1. orthorhombic LaScO3 (Pnma): DFT-r2SCAN electronic permittivity by r2SCAN 4.63